Crystal	Theory	Remark	Result
BiOI(001) contacted by CoAl(100)	r2SCAN+rVV10 with HSE06 band edges	this method failed a lab check: a barrier's change between two metals on one substrate	n-type SBH -0.442 eV; p-type SBH 2.45 eV
monoclinic Al2O3(100) contacted by AlB2(10-11)	r2SCAN+rVV10 with HSE06 band edges	this method failed a lab check: a barrier's change between two metals on one substrate	n-type SBH 2.13 eV; p-type SBH 4.51 eV
Mg3Sb2(0001) contacted by TiAl3(001)	r2SCAN+rVV10 with HSE06 band edges	this method failed a lab check: a barrier's change between two metals on one substrate	n-type SBH -0.28 eV; p-type SBH 0.80 eV
BaSrTi2O6(110) [perovskite (100)] contacted by NbSi2(0001)	r2SCAN+rVV10 with HSE06 band edges	this method failed a lab check: a barrier's change between two metals on one substrate	n-type SBH 0.47 eV; p-type SBH 2.84 eV
InSe(0001) [P63/mmc] contacted by PdAs2(110)	r2SCAN+rVV10 with HSE06 band edges	this method failed a lab check: a barrier's change between two metals on one substrate	n-type SBH 0.0511 eV; p-type SBH 1.07 eV
GeS(001) contacted by YIr2(110)	r2SCAN+rVV10 with HSE06 band edges	this method failed a lab check: a barrier's change between two metals on one substrate	n-type SBH 0.970 eV; p-type SBH 0.719 eV
MoN on c-BN(110)	r2SCAN with HSE06 band edges	this method failed its lab check	n-type SBH 4.54 eV; p-type SBH 1.25 eV
YAlO3(110) contacted by Ag(111), lattice match 3	r2SCAN+rVV10 with HSE06 band edges	this method failed a lab check: a barrier's change between two metals on one substrate	n-type SBH 3.14 eV; p-type SBH 4.21 eV
Hf5Sn3 on SiGe(001)	r2SCAN with HSE06 band edges	this method failed its lab check	n-type SBH 0.56 eV; p-type SBH 0.47 eV
Sr3V2O8(0001) contacted by Al(111)	r2SCAN+rVV10 with HSE06 band edges	this method failed a lab check: a barrier's change between two metals on one substrate	n-type SBH 0.621 eV; p-type SBH 4.61 eV
NbPt2/H-terminated diamond(001)	r2SCAN with HSE06 band edges	this method failed its lab check	n-type SBH 4.94 eV; p-type SBH 0.35 eV
Pd(111)/BaSO4(001)	r2SCAN+rVV10 with HSE06 band edges	-	n-type SBH 4.56 eV